Simulation summary

Task: estimate the r2SCAN+SOC result for MnCo2GaC (#123).
Answer: orbital moments (spins along [1 −1 0], Co) 0.058 μB

Q: What does r2SCAN give for PrCu2Ge2 (#139)?
A: The electrons per atom (filled shells, Ge 4p) is 3.2 and the band centre from the Fermi level (filled shells, Ge 4p) is -3.30 eV.

Task: estimate the r2SCAN+rVV10 result for Cd3In2Cl8 (#12).
Answer: electron mass (at 29° from [101]) 0.32 m_e, electron mass (along b) 0.59 m_e and electron mass (at 15° from [10−1]) 0.82 m_e

Q: What does HSE06 give for the Sr-vacancy pair (SrLa–VO) in A-lanthana?
A: The binding energy (positive if they attract) (Fermi level at mid-gap) is 0.37 eV, the binding energy (positive if they attract) (Fermi level at the conduction band's bottom) is -0.22 eV and the binding energy (positive if they attract) (between neutral defects) is 3.85 eV.

Task: estimate the r2SCAN+rVV10 result for Sr2GeS4 (#11).
Answer: electrons per atom (filled shells, Ge 4s) 1.2, band centre from the valence band top (filled shells, Ge 4s) -10.10 eV, electrons per atom (filled shells, Ge 4p) 2.3, electrons per atom (filled shells, S 3p) 5.0 and band centre from the valence band top (filled shells, S 3p) -1.92 eV

Task: estimate the r2SCAN result for Hf2InB (#194).
Answer: unscreened plasma energy of free electrons 4.47 eV, least unscreened plasma energy over polarisations 2.34 eV, lowest plasmon 15.92 eV, sunlight absorbed by an opaque piece 47 %, daylight through a 10 nm film 35 % and width of hyperbolic range 0.00 eV

Task: estimate the r2SCAN+U result for FrCe2Br8 (#2).
Answer: magnetic moment 0.09 μB per atom

Q: What does N12 give for SrAg2Se2 (#166)?
A: The volume is 23.4 Å³ per atom.

Q: What does PBEsol give for the (010) Ag2SnSe3 surface (#44) (slab thickness = 6.3 Å)?
A: The surface ionization energy is 5.13 eV.

Q: What does r2SCAN give for Sc3Pd7Si4 (#12)?
A: The reflectance (450 nm) is 49 %, the reflectance (550 nm) is 54 %, the reflectance (633 nm) is 52 % and the reflectance (650 nm) is 52 %.

Q: What does LDA give for C49 titanium disilicide (#63)?
A: The density of states within about 0.4 eV of the Fermi level is 0.291 states/eV per atom.

Task: estimate the r2SCAN result for La4CoIn (#12).
Answer: quadrupole coupling size (In) 18.5 MHz and highest NQR line (In) 3.02 MHz

Q: What does r2SCAN give for La12Co6Bi (Im-3)?
A: The electrons outside the atoms per formula unit is 0.62.

Q: What does r2SCAN give for MnPt3Sb8 (R-3) (remark: metallic, and in good metals electrons carry most of the heat)?
A: The bulk over shear modulus is 1.75, the longitudinal sound speed is 4.20 km/s, the transverse sound speed is 2.39 km/s, the mean sound speed is 2.66 km/s, the Debye temperature is 278 K and the minimum lattice thermal conductivity is 0.62 W/(m K).

Q: What does r2SCAN give for Y2CuTe (#63)?
A: The magnetic moment is 0.00 μB per atom.

Q: What does r2SCAN give for RbBiClF3 (#12)?
A: The field gradient Vzz (Rb) is 2.29 ×10²¹ V/m², the field gradient's asymmetry (Rb) is 0.39, the quadrupole coupling size (Rb) is 7.39 MHz, the highest NQR line (Rb) is 3.79 MHz, the field gradient Vzz (Bi) is -32.8 ×10²¹ V/m² and the field gradient's asymmetry (Bi) is 0.95.

Task: estimate the PBEsol result for InWN3 (P21/m).
Answer: transverse speed of sound in a polycrystal 2.271 km/s and elastic Debye temperature 305.4 K

Task: estimate the r2SCAN+rVV10 result for the (10-2) facet of ammonium metaarsenite (NH4AsO2) (#14) (terminated by H over N).
Answer: surface energy 0.26 J/m²

Task: estimate the r2SCAN result for barium hafnium sulfide (BaHfS3) (#167).
Answer: r2SCAN gap without the coupling 1.51 eV

Q: What does r2SCAN+SOC give for electrons in the conduction band of AgMgGaF6 (#163)?
A: The highest power factor over relaxation time (300 K) is 3.0 ×10¹⁰ W/(m K² s) and the highest power factor over relaxation time (900 K) is 17 ×10¹⁰ W/(m K² s).

Task: estimate the r2SCAN+rVV10 result for KYMgCl6 (#163).
Answer: mean Bader charge (K) 0.88 e, mean Bader charge (Y) 2.19 e, mean Bader charge (Mg) 1.74 e and mean Bader charge (Cl) -0.80 e

Q: What does HSE06 give for thortveitite-type scandium pyrogermanate (ε_biax = +0.75% in the (100) plane)?
A: The computed band gap is 6.27 eV.

Task: estimate the r2SCAN result for the (101) Ba2CaWN4 surface (#70) (terminated by Ba over Ca, from the bulk band edges).
Answer: surface ionization energy 2.07 eV

Q: What does r2SCAN with HSE06's shift give for amorphous 76.5SiO2-16Y2O3-7.4B2O3 (mol%) (remark: a learned potential made the glass)?
A: The computed Tauc gap is 6.521 eV and the refractive index at 633 nm is 1.614.